DFT-r2SCAN gives Sc6Co5Ni (Cmmm) a net magnetization of 0.14 μB per atom.
r2SCAN+rVV10 gives CrGeS3 (P21/m) a net magnetization of 0.00 μB per atom.
r2SCAN+U gives K5Np3O12 (P-62m) a net magnetization of 0.00 μB per atom.
DFT-r2SCAN gives BiCa2F2 (I4/mmm) a net magnetization of 0.00 μB per atom.
DFT-r2SCAN predicts that Y4NiRu3 (I4/mmm) has a net magnetization of 0.04 μB per atom.
r2SCAN+rVV10 predicts that ZrKCl14 (P1) has a net magnetization of 0.06 μB per atom.
r2SCAN+rVV10 gives C8H6CuN8 (C2/c) a net magnetization of 0.04 μB per atom.
PBEsol+SOC gives the (1 1 0) face of Al4Co3Mn (P4/mmm) (film 4.0 angstroms in thickness) a net magnetization of 0.45 μB per atom.